Within HSE, SrIrF$_{6}$ (space group Fm$\bar{3}$m, cubic) is found to have a calculated minimum vertical gap between the valence and conduction bands of 2.06 eV. Within HSE, Rb2KRhH6 (space group No. 225) is found to have a calculated minimum vertical gap between the valence and conduction bands of 4.46 eV, a bandgap calculated with spin–orbit coupling (SOC) of 4.30 eV and a calculated direct band gap with SOC of 4.34 eV.